Crystal & Space group & Functional & ħω_p [eV] & RMS Fermi velocity [×10⁵ m/s] & ρλ [×10⁻¹⁶ Ω m²] & ω_p,min [eV] & Highest plasma frequency ω_p in any direction [eV] & ρ_0λ along the best axis [×10⁻¹⁶ Ω m²] \\
\hline
Ti₂PuBaO₆ & P4/mmm, #123 & r²SCAN+U & 2.30 & 2.75 & 29.3 & 2.25 & 2.33 & 28.0 \\
Y₂Si₃ & Imm2, #44 & r2SCAN meta-GGA & 2.48 & 4.47 & 38.1 & 1.88 & 2.91 & 28.3 \\